Simulation summary

DFT-r2SCAN run on AlB (space group R-3m) finished: cell volume V (hexagonal axes, 12 atoms) = 126.2 Å³
r2SCAN+rVV10 run on CuAuSiSe3 (space group Cc) finished: unit cell volume = 523.2 Å³, number of formula units Z = 4